First-principles data

compound; symmetry; case; functional; result
Sr2AuIn7; P4mm; neutral N interstitial, 30-atom cell; HSE06; near-Fermi-level density of states (DOS, window half-width ≈ 0.4 eV) 0.278 states/eV per atom
6R-TaSe2; R3m; Te substituting for Ta (site 2 of 2), 1 in 8; rVV10; near-Fermi-level density of states (DOS, window half-width ≈ 0.4 eV) 0.489 states/eV per atom
PbHgTe2; C2/m; -1.6% biaxial strain in the (010) plane; PBEsol; "near-Fermi-level density of states (DOS, window half-width ≈ 0.4 eV) 0.331 states/eV per atom; E(ε) − E(0) 3.131 meV/atom; average in-plane stress (tensile positive) -0.995 GPa"
orthorhombic Sc2IrCrO8; Cmmm; -; HSE06; "near-Fermi-level density of states (DOS, window half-width ≈ 0.4 eV) 0.029 states/eV per atom; spin polarization near the Fermi level 93.75 %; maximum spin magnetic moment on a single atom 1.203 μ_B"